First-principles data

crystal  symmetry  case  method  remark  result
amorphous 60SnO$_2$-40ZnO (mol%)  -  -  r2SCAN+rVV10  a learned potential made the glass; this method failed its lab check; its conductivities tend to be low  Allen-Feldman thermal conductivity at 100 K 0.462 W/(m·K); Allen-Feldman thermal conductivity at 150 K 0.613 W/(m·K); Allen-Feldman thermal conductivity at 200 K 0.717 W/(m·K); Allen-Feldman thermal conductivity at 250 K 0.789 W/(m·K); Allen-Feldman thermal conductivity at 400 K 0.900 W/(m·K); Allen-Feldman thermal conductivity at 500 K 0.934 W/(m·K)
Sr$_3$AsP  P2$_1$/c  -  r2SCAN+rVV10  -  root mean square displacement (RMSD) of P along the crystallographic a axis at 298 K 0.106 Å; rms displacement of P along the b axis at 298 K 0.100 Å; rms displacement of P along c at 298 K 0.105 Å
Ca$_2$TaVO$_6$  P-1  -  DFT-HSE06  -  theoretical smallest direct gap 2.88 eV; theoretical band gap with SOC 2.72 eV
Ta$_5$N$_6$  P6$_3$/mcm  -  DFT-r2SCAN  -  ε at σ$_{max}$ in tension 20 %; ideal tensile strength in the [001] direction 79.6 GPa
Sc$_2$ZrAs$_3$  I4/mmm  -  PET-OMat-S (machine-learned potential)  -  compression modulus 96 GPa
amorphous Hf33Al25La23Ti19 oxide  -  -  r2SCAN+rVV10  a learned potential made the glass  vibrational specific heat (harmonic, T = 100 K) 0.155 J/g·K; vibrational specific heat (harmonic, T = 150 K) 0.234 J/g·K; vibrational specific heat (harmonic, T = 200 K) 0.297 J/g·K; vibrational specific heat (harmonic, T = 250 K) 0.344 J/g·K; vibrational specific heat (harmonic, T = 300 K) 0.380 J/g·K; vibrational specific heat (harmonic, T = 400 K) 0.425 J/g·K
La$_2$O$_2$S(0001) (P-3m1)/GaAs(111)A (F-43m) junction, lattice match 2  -  -  r2SCAN+rVV10  -  interface separation energy 1.20 J/m²; shortest nearest-neighbour distance across the interface 2.02 Å; interface dipole -1.54 eV
ordered Ba$_{0.5}$Ca$_{0.5}$Ni$_2$Ge  P-6m2  -  DFT-r2SCAN  -  atomic volume 19.0 Å³/atom
Zr$_4$NbPd$_3$  -  thin film exposing the (110) face, ≈7 Å thick, Pd → Ni substitution at the outermost Pd sites  DFT-HSE06  -  density of states within about 0.2 eV of the Fermi energy 0.895 states/eV per atom
Cs3KIn2Br6  C2/m  -  r2SCAN+rVV10  -  atomic volume 39.4 Å³/atom
Zn$_6$HfO$_8$  Fm-3m  -  DFT-PBEsol  -  lowest zone-center optical phonon frequency (negative if imaginary) 44.84 cm⁻¹; birefringence Δn (n$_e$ − n$_o$) 0.000
Ag1 Ca2 F8 Ga1  Cmmm, #65  -  DFT-r2SCAN  -  strongest infrared line wavenumber 318 cm⁻¹; IR intensity of the most intense mode 585 km/mol; total integrated IR intensity 3026 km/mol; highest polar LO phonon frequency 573 cm⁻¹
ZrBr  R-3m  -  r2SCAN+rVV10  -  ε″ (interband, 0.5 eV) 9.8; ε″ (interband, 0.75 eV) 7.7; ε″ (interband, 1 eV) 5.6; ε″ (interband, 1.25 eV) 4.9; ε″ (interband, 1.5 eV) 5.4; ε″ (interband, 2 eV) 6.3
HfS3SeTa  #6  ultrathin sheet, number of layers: 1  PET-OMat-S (machine-learned potential)  doubtful: it includes the strain energy of another functional's geometry  ΔE$_f$ -1.24 eV per atom
Zn$_2$InGa$_2$  I4/mmm  -  DFT-r2SCAN  -  unscreened Drude ħω_p 8.59 eV; minimum Drude plasma frequency over polarization directions 6.13 eV; energy of the lowest-lying plasmon 12.49 eV; quasi-static Q$_{LSPR}$ (−ε$_1$/ε$_2$) at 633 nm 1.3; total solar absorptance of an opaque surface 17 %; fraction of daylight transmitted by a 10-nm-thick film 9 %
AuSnTe$_3$  P-1  -  r2SCAN+rVV10  -  g(E$_F$) 0.19 per eV per atom